DFT results

compound  space group  theory  E_f [eV per atom]
La5Ni2Al3  #63  r²SCAN  -0.4